r2SCAN+rVV10 gives La8Sb5As in I-4 a states at the Fermi level per eV per atom of its element (La 5d) of 1.54, a states at the Fermi level per eV per atom of its element (La 4f) of 0.15, a states at the Fermi level per eV per atom of its element (Sb 5s) of 0.010, a states at the Fermi level per eV per atom of its element (Sb 5p) of 0.18, a states at the Fermi level per eV per atom of its element (As 4s) of 0.010 and a states at the Fermi level per eV per atom of its element (As 4p) of 0.15.

r2SCAN+rVV10 gives monoclinic Rb₃Tl₃AgCl₈ in C2/m a Neel temperature of 2.6 K, a mean field temperature of 3.9 K, a Curie Weiss temperature of -4.2 K and a magnon bandwidth of 2.6 meV.

r2SCAN+U gives monoclinic Na₂WMoO₆ in P2₁/c a mean Bader basin volume (Na) of 8.0 Å³, a mean Bader basin volume (W) of 8.6 Å³, a mean Bader basin volume (Mo) of 10.3 Å³ and a mean Bader basin volume (O) of 13.3 Å³.

r²SCAN gives cubic Na₆(SO₄)₂IF in Fm3̄m an electrons per atom (filled shells, S 3p) of 1.2, a band centre from the valence band top (filled shells, S 3p) of -5.76 eV, an electrons per atom (filled shells, I 5p) of 5.7, a band centre from the valence band top (filled shells, I 5p) of -0.75 eV, an electrons per atom (filled shells, O 2p) of 5.0 and a band centre from the valence band top (filled shells, O 2p) of -2.40 eV.